{"formula": "LaAgTiO4", "sg": "P4/nmm", "case": "(001) surface, ending in Ag over O, from the bulk band edges", "xc": "HSE06", "E_vac − E_CBM [eV]": 3.33}
{"formula": "PtAu4", "sg": "I4/m", "case": "-0.75% biaxial strain in the (100) plane", "xc": "PBEsol", "frequency of the lowest Γ-point optical mode (negative values denote imaginary frequencies) [1/cm]": 83.78}
{"formula": "Al2Pd2Ca", "sg": "P4/nmm", "xc": "r2SCAN", "reflectance at a wavelength of 450 nm [%]": 63, "reflectance at a wavelength of 550 nm [%]": 70, "reflectance at a wavelength of 633 nm [%]": 76, "reflectance at a wavelength of 650 nm [%]": 77}
{"formula": "Sm3Au3Bi4", "sg": "I-43d", "case": "Te on Bi's site, in the growth that favours it most", "xc": "r2SCAN+rVV10 with HSE06 band edges", "formation energy with the Fermi level at midgap [eV]": 0.62}
{"formula": "melt-quenched amorphous HfO2-Al2O3-Ta2O5 (24.7 mol% Al2O3 and 8.7 mol% Ta2O5, balance HfO2)", "xc": "r2SCAN+rVV10", "remark": "a learned potential made the glass", "cv (harmonic, 500 K) [J g⁻¹ K⁻¹]": 0.409, "cv (harmonic, 600 K) [J g⁻¹ K⁻¹]": 0.425}
{"formula": "CuNa4I5", "sg": "R-3m", "xc": "mBJ", "remark": "doubtful", "directional harmonic mean hole mass ⟨1/mh*⟩⁻¹ [m0]": 2.764}
{"formula": "Cr3Se2S2", "sg": "C2/m", "xc": "HSE06", "calculated Eg (one spin channel) [eV]": 2.00}
{"formula": "Zr2Sr3O7", "sg": "Cmcm", "xc": "QSGW", "calculated band gap Eg [eV]": 7.04}